DFT results

We ran r²SCAN on tetragonal Mo-Rh-Al compound Mo23Rh4Al3 (P4/nmm) and found that its volume of the unit cell is 911.4 Å³ and its number of formula units Z is 2.
When rhombohedral bismuth cadmium hafnium oxide (BiCd2HfO6) (R3) is calculated with r²SCAN, the volume of the unit cell (hexagonal axes, 30 atoms) is 409.2 Å³ and the volume per atom is 13.64 Å³.
When trigonal ordered BaAl1.5Ga0.5O4 (P3) is calculated with OFR2, the unit cell volume (14 atoms) is 209.3 Å³.
We ran PET-MAD-S 1.6 (machine-learned potential) on enargite-type Cu3PS4 and found that its volume of the unit cell (16 atoms) is 275.0 Å³.